First-principles data

Within r²SCAN+U, BaSr2FeO5 (space group Immm) is found to have a nearest-neighbour bond length d(Fe–O) of 1.92 Å, a nearest-neighbour bond length d(Sr–O) of 2.47 Å and a nearest-neighbour bond length d(Ba–O) of 2.89 Å.

A (11-20) slab of Ce2 O2 S1 (space group P-3m1) (5.9 Å thin film) was studied in DFT-HSE06, where its highest spin moment of any atom equals 0.909 μB.

Within DFT-r2SCAN, Ba3 O9 Ru2 Zn1 (space group P6_3/mmc) (for T = 600 K) is found to have a phonon thermal conductivity along the a axis of 1.7 W/m-K, a κ_ph ∥ b of 1.7 W/m-K and a lattice thermal conductivity along [001] of 1.8 W/m-K.

Gd1 Rb1 Se1 Te1 (space group R3m) was studied in r²SCAN+rVV10, where its calculated E_g (direct) equals 1.83 eV and its calculated band gap with SOC equals 1.51 eV.

rhenium ditelluride (space group P-3m1) was studied in rev-vdW-DF2, where its N(E) within ~0.2 eV of E_F equals 0.678 states/eV per atom, its mean carrier speed at the Fermi energy equals 3.306 10⁵ m/s, its spin polarization near E_F equals 62.15 %, its highest spin moment of any atom equals 1.007 μB and its relative energy vs. the 2H polytype equals 106.2 meV/atom.

B2 Fe1 O6 Sr2 (space group C2/m) was studied in r²SCAN+U, where its electric field gradient V_zz at B equals 2.67 ×10²¹ V/m², its electric field gradient asymmetry η at the boron nucleus equals 0.09, its B NQCC (absolute value) equals 2.62 MHz and its frequency of the uppermost B NQR line equals 1.31 MHz.

PdCuAg (space group C2/m) was studied in DFT-r2SCAN, where its intensity reflection coefficient at 450 nm equals 51 %, its intensity reflection coefficient at 550 nm equals 59 %, its intensity reflection coefficient at 633 nm equals 64 % and its intensity reflection coefficient at 650 nm equals 64 %.

Cu1 Mn1 Se4 (space group P2_1/c) was studied in DFT-r2SCAN, where its electric field gradient V_zz at Cu equals -0.44 ×10²¹ V/m², its electric field gradient asymmetry η at the copper nucleus equals 0.73, its Cu NQCC (absolute value) equals 2.35 MHz, its frequency of the uppermost Cu NQR line equals 1.27 MHz, its electric field gradient V_zz at Mn equals 0.84 ×10²¹ V/m² and its electric field gradient asymmetry η at the manganese nucleus equals 0.90.

Within DFT-r2SCAN, In2AlP3 (space group P-3m1) (-2% biaxial strain in the (0001) plane) is found to have a N(E) within ~0.2 eV of E_F of 0.438 states/eV per atom, a direction-averaged Drude plasma frequency of 5.248 eV, a basal-plane Drude plasma energy ħω_p of 5.299 eV, a c-axis unscreened plasma energy of 5.144 eV, a ρ_0λ averaged over transport directions of 13.09 10⁻¹⁶ Ω m² and a bulk resistivity × MFP, basal plane of 12.50 10⁻¹⁶ Ω m².

LiAgCdSiSe3Te (space group P1) was studied in DFT-HSE06, where its lowest zone-center optical phonon frequency (negative if imaginary) equals 39.35 cm^-1.

Within DFT-r2SCAN, Pr1 Pt1 (space group Cmcm) is found to have a mean Pr Bader volume of 20.5 Å^3 and a mean Pt Bader volume of 28.8 Å^3.

Cr1 Hf2 In1 (space group P4/mmm) (+2.4% axial strain along [100] at fixed cross-section) was studied in DFT-PBEsol (remark: doubtful: differences from other cells or methods may come from unequal k-meshes, smearings or other settings; without LO-TO splitting), where its highest optical phonon frequency at Γ equals 200 cm^-1.